Calculations on orthorhombic In2BiSbS6 (Pmn2_1) with AM05 (remark: doubtful: it includes the strain energy of another functional's geometry) yield a mixing energy relative to InSbS3 and InBiS3 in the Pnma structure of 1.191 meV per atom.